Simulation summary

compound  symmetry  case  method  remark  result  measured
Sc5Ti3Mo2B14C3  P3m1  -  r²SCAN  -  volume 9.7 Å³ per atom  -
KCu3Te3  R-3  -  HSE06  -  volume 27.8 Å³ per atom  -
Ag2AuIn  P4/mmm  on the lattice of Ni2AuIn  SCAN+rVV10  -  density of states within about 0.2 eV of the Fermi energy 0.232 states/eV per atom; Fermi velocity averaged over the Fermi surface 13.61 10⁵ m/s  -
ScGeIO6  P312  on the lattice of ScPbIO6  r²SCAN  doubtful: two programs disagree under PBEsol  median optical excitation energy 6.755 eV  -
YCo  I41/amd  -  r²SCAN  -  shear modulus G 27 GPa; modulus of elasticity 72 GPa  -
Cu3Pt2Ni  P3m1  -  optB86b-vdW  doubtful: it includes the strain energy of another functional's geometry  enthalpy of formation -0.03 eV/atom  -
full-Heusler Ru2TiSn  -  -  r2SCAN+rVV10  -  D_calc 10.11 g/cm^3; atomization energy per atom 6.11 eV/atom  -
TiPt8  I4/mmm  -  r²SCAN  -  Δa/a0 in percent at a ΔV/V0 of 1% 0.34; Δc/c0 in percent at a ΔV/V0 of 1% 0.33  -
Y5Te4S  I4/mmm  -  r2SCAN+rVV10  -  bulk modulus B0 66 GPa  -
AgMoCl6  R-3  -  HSE06  -  largest absolute integrated magnetization in any Mo atomic sphere 0.74 μB  -
3R-AgScO2  -  oxygen vacancy defect, in equilibrium with the phases into which the crystal would decompose  r2SCAN with HSE06 band edges  further charges may be stable  defect formation energy E^f for a mid-gap Fermi level 4.10 eV  -
K2AlH5  P4/mmm  -  r2SCAN+D3(BJ)  -  static dielectric constant κ 6.2  -
LaRh6GeSb3  P-6m2  -  r²SCAN  -  volume 17.7 Å³ per atom  -
PdPtGa  Pnma  -  r²SCAN  -  interband contribution to ε2 at 3 eV 12; interband contribution to ε2 at 5 eV 6.6  -
Sr3PbBr6Cl2  C2/m  -  HSE06  -  calculated VBM–CBM gap 4.69 eV  -
Na3Mg(CO3)(PO4)  P2_1/m  -  HSE06  -  optical dielectric constant 2.30; refractive index (RI) 1.52; birefringence 0.065; normal-incidence reflectance below the band gap 0.042; electronic polarizability volume 10.7 Å³ per formula unit  refractive index 1.525 (bradleyite, at 589 nm)
La3Ru2Cu  P4/mmm  -  r²SCAN  -  elastic stiffness constant C11 134 GPa; elastic stiffness constant C12 43.6 GPa; elastic stiffness constant C13 52.1 GPa; elastic stiffness constant C33 118 GPa; elastic stiffness constant C44 12.6 GPa; elastic stiffness constant C66 8.4 GPa  -
CaHoCuSe3  Cmcm  -  r²SCAN  -  mh* along c 0.55 m_e; hole effective mass along [100] 0.94 m_e; effective hole mass parallel to b 2.1 m_e  -
ZnSe(110) contacted by RuGa  -  -  r²SCAN  -  interface energy E_int 0.97 J m⁻²  -
Rb2KAgO2  Pnnm  -  r2SCAN with spin–orbit coupling  -  r2SCAN band gap with spin-orbit coupling 2.05 eV  -
Pb5H10N2Te2  C2/c  at 6 GPa  r2SCAN+rVV10  -  calculated VBM–CBM gap 1.16 eV  -
Ti3O3N2  Cmcm  -  r²SCAN  -  mh* (Fröhlich model) 0.97 m_e; electron Fröhlich mass 1.4 m_e  -
LuCuAl  P63/mmc  -  GGA-PBEsol  -  calculated VBM–CBM gap 0.00 eV  -
Zr2CoRu  P4/mmm  -  r²SCAN  -  bare Drude plasma energy 5.01 eV; minimum unscreened plasma energy over polarizations 4.95 eV; lowest-energy plasmon 13.53 eV; solar absorptance of an opaque sample 47 %; visible light transmittance of a 10 nm film 21 %; width of the hyperbolic frequency range 0.00 eV  -